Simulation summary

formula, symmetry, case, theory, result
Cl3Rb2Tl, "Immm, #71", -, r²SCAN+rVV10 shifted to the HSE06 gap, direct absorption onset at α = 1 μm⁻¹ 4.99 eV; theoretical absorption onset relative to the band gap 0.08 eV; direct absorption onset at α = 10 μm⁻¹ 5.02 eV; optical absorption coefficient for vertical transitions at a wavelength of 589 nm 0.00 per μm; theoretical maximum power conversion efficiency of a 0.5 μm thick solar cell from direct absorption 0.0 %
B7MnTb3(0 0 1), "Cmcm, #63", "outermost layer Tb, subsurface B", DFT (r2SCAN), E_vac − EF 2.83 eV
HgMgS3Zn, "P3m1, #156", -, PET-OMAD-S+D3(BJ) (machine-learned potential), formation energy -0.84 eV/atom
CaTiP2O8, C2/m, -, DFT (r2SCAN), lattice parameter along the a axis 7.984 Å; lattice parameter b 5.230 Å; length of lattice vector c 7.006 Å; theoretical density 3.156 g/cm^3; average nearest-neighbor distance ⟨dNN⟩ 1.628 Å; lattice angle β of the conventional cell 91.73 degrees
Al2CuMo, "Cmmm, #65", -, DFT (r2SCAN), "absorption cross section per particle volume (C_abs/V) for a small sphere immersed in water, 400 to 700 nm 14 μm²/μm³; absorption cross section per particle volume (C_abs/V) for a small sphere immersed in water, 700 to 1350 nm 6.3 μm²/μm³"
Co2MnNa2O6, "C2/m, #12", -, r²SCAN + SOC, spin magnetisation 0.31 T
cubic AlF6K3, -, under biaxial strain of +2% in the (001) plane, DFT (PBEsol), theoretical band-gap energy 6.26 eV
Sc2NbCrC3, Cmcm, -, DFT (r2SCAN), formation energy -0.55 eV/atom
low-temperature monoclinic BaBiO3(0 0 1), "P21/c, #14", "outermost layer 2 O, subsurface 2 Bi, from the bulk band edges", hybrid DFT (HSE06), VBM depth below vacuum 4.69 eV
Ag2PbSnO4, P-6m2, -, DFT (r2SCAN), electron effective mass 0.45 m_0
C2H9GeNO, "Pnma, #62", -, r²SCAN+rVV10, electron effective mass 0.93 m_0
WNiP2, P63/mmc, -, HSE06 + SOC, "thermoelectric power of the undoped crystal parallel to the a axis at 300 K -11 uV/K; thermoelectric power of the undoped crystal parallel to the a axis at 600 K -20 uV/K; thermoelectric power of the undoped crystal parallel to the a axis at 900 K -27 uV/K; thermopower S (undoped, c direction, 900 K) 21 uV/K"
CdGaSbTe, "R3m, #160", same cell size and shape as HgGaSbTe, GW (G₀W₀@HSE06), theoretical minimum direct energy gap 0.897 eV
Rh3Hg2Sb, P-3m1, -, DFT (r2SCAN), atomic volume 16.9 Å^3/atom
C4GeSi4Sn, "I-4, #82", +1.5% axial strain along [001] at fixed cross-section, hybrid DFT (HSE06), theoretical band-gap energy 1.73 eV
Sc3Pt2Sn3, P-62m, "(10-10) surface, 19.3 Å film", DFT (r2SCAN), E_vac − EF 3.88 eV
Au4Cr, "I4/m, #87", -, DFT (PBEsol), current-weighted MFP at 300 K 23 nm; current spin polarisation magnitude abs(P) 0.0 %
Au3La6N, "P21/c, #14", -, DFT (r2SCAN), nitrogen 2p occupation number per atom 3.9; EF-referenced center of mass of the occupied N 2p partial DOS -3.20 eV
La3SbO7, Cmcm, at 300 K, DFT (r2SCAN), median mean free path Λ of thermal energy carriers 24 nm; median group velocity of heat-carrying phonons 3.1 km s⁻¹; median lifetime of the phonons responsible for heat conduction 6.1 ps
BCr, "Cmcm, #63", -, PBEsol+DMFT, maximum PM-phase persistent d-shell moment 0.203 Bohr magnetons; largest instantaneous d-shell moment m_inst 1.872 Bohr magnetons; effective mass enhancement 1.257
elpasolite Cs2NaScF6, Fm-3m, -, DFT (r2SCAN), formation energy -3.59 eV/atom
YMn4Al8, I4/mmm, -, "r²SCAN+DMFT at 600 K with a fixed double counting, paramagnetic", band gap of the paramagnetic state from DMFT 0.0 eV; maximum root-mean-square z component of the instantaneous local moment in DMFT 2.21 Bohr magnetons
AlGeTh4(3 3 2), "I422, #97", -, r²SCAN+rVV10, E_vac − EF 3.49 eV
CN2Ta2Ti, "P3m1, #156", -, PBEsol+DMFT, maximum PM-phase persistent d-shell moment 0.183 Bohr magnetons; largest instantaneous d-shell moment m_inst 1.432 Bohr magnetons; effective mass enhancement 1.146